## yttrium monotelluride (YTe) (space group P-6m2)
r2SCAN+rVV10 results
states at Fermi level with spin-orbit coupling: 0.29 per eV per atom

## LaBi5 (space group Cmmm)
r2SCAN+rVV10 results
states at Fermi level with spin-orbit coupling: 0.67 per eV per atom

## VPd2Pt (space group I4/mmm)
r2SCAN results
states at Fermi level with spin-orbit coupling: 0.74 per eV per atom

## Sc2Ir3Sn2 (space group R3m)
r2SCAN results
states at Fermi level with spin-orbit coupling: 0.33 per eV per atom

## Hf2AlN MAX phase
r2SCAN results
states at Fermi level with spin-orbit coupling: 0.32 per eV per atom
cohesive energy with spin-orbit coupling: 6.28 eV/atom

## Ni4Rh2Pt3 (space group C2/m)
r2SCAN results
states at Fermi level with spin-orbit coupling: 1.02 per eV per atom
cohesive energy with spin-orbit coupling: 4.94 eV/atom

## SmPdSb (space group P63/mmc)
r2SCAN results
states at Fermi level with spin-orbit coupling: 0.31 per eV per atom

## BaIn2Sn4 (space group Cmmm)
r2SCAN results
states at Fermi level with spin-orbit coupling: 0.41 per eV per atom